Within DFT-PBEsol, HgCdSe2 [R3m] is found to have a volume per atom of 28.5 Å³ per atom.
Within DFT-r2SCAN, a (100)-oriented tetragonal SrCuPtGe₂ surface [No. 119] (6.4 Å thick film) (remark: doubtful) is found to have a DOS near EF (about ±0.2 eV) of 0.505 states/eV per atom.